* BaGa2Si2 (P-3m1): LDA cell volume V 114.7 Å³, number of formula units Z 1